| Formula | Symmetry | Method | Result |
|---|---|---|---|
| rhombohedral Ta<sub>3</sub>V<sub>3</sub>Sn<sub>2</sub> | R32 | r2SCAN with spin–orbit coupling | MCA constant 0.16 MJ/m³; magnetic anisotropy energy (MAE) 0.046 meV per magnetic atom |
| orthorhombic V<sub>5</sub>NiRu<sub>6</sub> | Immm | r2SCAN with spin–orbit coupling | MCA constant 0.11 MJ/m³; magnetic anisotropy energy (MAE) 0.018 meV per magnetic atom; μ₀M_spin 0.06 T |